Simulation summary

formula, symmetry, system, functional, result, experiment
Ga₂AlVO₆, C2/c, -, r2SCAN+U, energy above hull 0.0 meV/atom; density 5.06 g/cm³, -
Sc₀.₅Mn₀.₅Se, Fm3̄m, random-alloy phase, DFT-r2SCAN, mixing energy 18.6 meV/atom; interaction parameter 0.148 eV per shared site; density 5.31 g/cm³; volume above Vegard's law 0.2 %, -
Y₂PdAg, P4/mmm, -, HSE12s, density of states within about 0.2 eV of the Fermi level 0.672 states/eV per atom; mean Fermi velocity 5.624 10⁵ m/s, -
MgTi2Rh3, P4/mmm, -, DFT-r2SCAN, lattice constant a 3.104 Å; lattice constant c 9.220 Å; density 8.014 g/cm³; mean distance to the nearest neighbour 2.639 Å, -
RuTaO₄, Cmmm, -, DFT-r2SCAN, formation energy -2.1 eV per atom, -
Bi₃InSe₆, R3m, -, rev-vdW-DF2, net magnetic moment 0.0 μB per atom, -
film of rhombohedral Ca₂Pt₃O₈(0001) on trigonal SnS₂(0001), -, -, r2SCAN+rVV10 with HSE06 band edges, valence offset (film less substrate) 1.03 eV; conduction offset (film less substrate) 1.71 eV, -
CuMgP₂O₇, P2₁/c, -, DFT-HSE06, theoretical band gap 4.3 eV, -
Ta2NiRh5, Pbam, -, DFT-r2SCAN, site moments (Ni) 0.17 μB, -
Mg(HSeO₃)₂·4H₂O, C2/c, -, r2SCAN+rVV10, electron mass (at 7° from the normal to the bc plane) 1.8 m_e; electron mass (along b) 5.1 m_e; electron mass (at 7° from c) 21 m_e, -
yttrium oxysulfate, C2/c, at 300 K, DFT-r2SCAN, lattice thermal conductivity 4.4 W/(m K); isotopically pure lattice thermal conductivity 4.4 W/(m K); lattice thermal conductivity in 100 nm grains 3.6 W/(m K); lattice thermal diffusivity 1.8 mm²/s; isochoric heat capacity 2.46 MJ/(m³ K); heat capacity weighted anharmonic linewidth percent of frequency 1.7, -
Ca3MgO4, Cmmm, -0.8% uniaxial strain along [001], r2SCAN+D3(BJ), lowest optical phonon at the zone centre (negative if imaginary) 155.8 cm⁻¹; mean electronic relative permittivity 3.481; long-wavelength refractive index (mean over directions) 1.866, -
Yb₃Fe₅O₁₂ garnet, -, -, r2SCAN+U, other spins edge below the valence band top 0.25 eV; other spins edge above the conduction band bottom 1.63 eV, -
LaHfGe, I4/mmm, -, DFT-r2SCAN, magnetisation 0.25 T; spin polarisation at Fermi level 18 %, -
LiLaW2O8, P-1, -, DFT-r2SCAN, cohesive energy with spin-orbit coupling 6.35 eV/atom, -
CaCu2SnS4, I-42m, -, DFT-r2SCAN, volume 22 Å³ per atom, -
Sr2Ga2Al, C2/m, -, DFT-r2SCAN, unscreened plasma energy of free electrons 2.67 eV; least unscreened plasma energy over polarisations 1.65 eV; lowest plasmon 11.89 eV; sunlight absorbed by an opaque piece 46 %; daylight through a 10 nm film 22 %; width of hyperbolic range 0.00 eV, -
Ca4GeP4, P42/nmc, interstitial H, DFT-HSE06, transition level above valence band (+1/0) 0.78 eV; transition level below conduction band (+1/0) 0.03 eV, -
Mg₆AgSn, P4/mmm, -, DFT-PBEsol, volume 21 Å³ per atom, -
Cs2TeAt6, Fm-3m, -, r2SCAN+rVV10, energy above hull 0.0 meV/atom; density 6.43 g/cm³; formation energy with spin-orbit coupling -0.730 eV/atom, -
SrRhNpO₆, P3̄1c, -, DFT-r2SCAN, field gradient Vzz (Sr) -7.31 ×10²¹ V/m²; field gradient's asymmetry (Sr) 0.00; quadrupole coupling size (Sr) 53.9 MHz; highest NQR line (Sr) 8.98 MHz; field gradient Vzz (Rh) -3.96 ×10²¹ V/m²; field gradient's asymmetry (Rh) 0.00, -
Ca₇NiIr₂O₁₂, R32, -, r2SCAN+U, "sizes of spin moments (with spin-orbit coupling, Ni) 1.67 μB", -
Ti₂VB₆, P6/mmm, -, DFT-r2SCAN, density of states within about 0.2 eV of the Fermi level 0.262 states/eV per atom, -
Na₃VO₄·3H₂O, R3, -, DFT-HSE06, theoretical band gap 5.7 eV, -
orthorhombic Y₂TiO₅, -, at 600 K, DFT-r2SCAN, median free path (heat carriers) 25 nm; median speed (heat carriers) 3.6 km/s; median lifetime (heat carriers) 6.3 ps, -
strontium iodide, Pbca, -, r2SCAN+rVV10, formation energy -1.9 eV per atom, "formation enthalpy -136.1 kcal/mol, or -1.967 eV/atom (298 K)"
YRh₄Ga₂Al, R3̄m, "neutral rhodium vacancy (11-fold site), 32-atom cell", DFT-r2SCAN, density of states within about 0.4 eV of the Fermi level 0.306 states/eV per atom, -
La₂Ir₃Si₅, Ibam, -, DFT-r2SCAN, field gradient Vzz (La) 5.11 ×10²¹ V/m²; field gradient's asymmetry (La) 0.67; quadrupole coupling size (La) 25.4 MHz; highest NQR line (La) 5.20 MHz, -
In₃IrO₆, R3̄, -, MACE-MPA-0 (machine-learned potential), bulk modulus 136 GPa, -
Rb2SiTe2S, P-1, -, r2SCAN+rVV10, energy above hull 10 meV/atom; cohesive energy 3.40 eV/atom; density 3.62 g/cm³; formation energy with spin-orbit coupling -0.966 eV/atom, -
Ni₂RhSi₄, R3̄m, -, DFT-r2SCAN, shear modulus 71.8 GPa; Young's modulus 190 GPa; Poisson ratio 0.32; density 5.91 g/cm³; hydrostatic bulk modulus 178 GPa; universal anisotropy index 1.9, -
C10H11NOS, P-1, -, r2SCAN+rVV10, mean Bader basin volume (C) 8.9 Å³; mean Bader basin volume (H) 6.1 Å³; mean Bader basin volume (O) 18.2 Å³; mean Bader basin volume (N) 11.0 Å³; mean Bader basin volume (S) 26.0 Å³, -